[r2SCAN+D3(BJ)] Hf2Se4IBr3 in P1: density = 6.027 g/cc, mean nearest-neighbour (NN) spacing = 2.571 Å, a-axis lattice constant = 6.854 Å, b = 7.067 Å, cell length c = 7.186 Å, average bond length from I to its 2 closest atoms = 2.947 Å
[r2SCAN+rVV10] amorphous P10As5Te50S35 (remark: a learned potential made the glass): density = 4.37 g/cc